Simulation summary

Task: estimate the DFT-PBEsol result for MgAu2SnS4 (I-42m).
Answer: unit cell volume 367.8 Å³ and number of formula units Z 2

Q: What does DFT-PBEsol give for monoclinic Pb2K2S3 (C2/m)?
A: The unit cell volume is 450.7 Å³ and the number of formula units Z is 2.

Q: What does PET-OMAD-S (machine-learned potential) give for Ba3SrAg4Te6 (Cm)?
A: The unit cell volume is 880.4 Å³, the number of formula units Z is 2 and the volume per atom is 31.44 Å³.

Task: estimate the rev-vdW-DF2 result for hexagonal Pd2Te (P63/mmc).
Answer: unit cell volume (6 atoms) 120.7 Å³ and volume per atom 20.11 Å³

Task: estimate the PBEsol+D3(BJ) result for cubic Al (Pm-3n).
Answer: unit cell volume 128.2 Å³ and number of atoms in the cell 8

Q: What does DFT-HSE06 give for L10 PtZn (P4/mmm)?
A: The unit cell volume is 28.56 Å³ and the number of formula units Z is 1.

Q: What does r²SCAN+U give for Na2CoF6 (P42/mnm)?
A: The unit cell volume is 229.9 Å³ and the number of atoms in the cell is 18.

Task: estimate the PET-OMAD-S (machine-learned potential) result for m-ZrO2.
Answer: unit cell volume 139.3 Å³ and number of atoms in the cell 12

Q: What does PET-OMat-S (machine-learned potential) give for monoclinic Sc4SbTe4 (C2/m)?
A: The unit cell volume (Z = 2) is 505.0 Å³.

Q: What does DFT-r2SCAN give for PdS (P63mc)?
A: The unit cell volume is 76.27 Å³ and the number of formula units Z is 2.

Q: What does DFT-PBE give for HoIr2 (Fd-3m)?
A: The unit cell volume (Z = 8) is 431.8 Å³.

Task: estimate the PET-OMAD-S (machine-learned potential) result for monoclinic Sb2AsS2 (C2/m).
Answer: unit cell volume (Z = 4) 467.5 Å³ and volume per atom 23.38 Å³

Task: estimate the DFT-r2SCAN result for YAs3O9 (Cc).
Answer: unit cell volume 845.5 Å³ and number of formula units Z 4

Task: estimate the DFT-PBEsol result for Y2ZnSi (Amm2).
Answer: unit cell volume 177.2 Å³ and number of atoms in the cell 8

Q: What does DFT-PBEsol give for tetragonal TaAlPb2O6 (P4/mmm)?
A: The unit cell volume is 121.7 Å³ and the number of atoms in the cell is 10.

Task: estimate the DFT-PBEsol result for cubic NiIrZrLi (F-43m).
Answer: unit cell volume 231.1 Å³ and number of formula units Z 4

Task: estimate the r²SCAN+U result for orthorhombic Mo2VO6 (Pmn21).
Answer: unit cell volume (Z = 2) 197.8 Å³

Task: estimate the DFT-PBE result for AgCuAl (I4mm).
Answer: unit cell volume 88.74 Å³ and number of atoms in the cell 6

Q: What does DFT-PBEsol give for monoclinic Be2Li3NaTe2S2 (Cm)?
A: The unit cell volume is 378.1 Å³ and the number of formula units Z is 2.

Q: What does DFT-r2SCAN give for cubic Sc5CuS8 (F-43m)?
A: The unit cell volume is 1183 Å³ and the number of atoms in the cell is 56.

Task: estimate the PET-MAD-S 1.6 (machine-learned potential) result for monoclinic HgCd3SeS2Te (Cm).
Answer: unit cell volume (16 atoms) 457.7 Å³

Task: estimate the PBE0+SOC result for monoclinic Ga4AuAgCu2O8 (C2/m).
Answer: unit cell volume 367.8 Å³, number of atoms in the cell 32 and volume per atom 11.49 Å³

Task: estimate the DFT-r2SCAN result for rhombohedral In2MgGeO6 (R-3).
Answer: unit cell volume (hexagonal axes, Z = 3) 328.0 Å³

Q: What does DFT-HSE06 give for tetragonal Ga5RhSc (P4/mmm)?
A: The unit cell volume (7 atoms) is 118.2 Å³.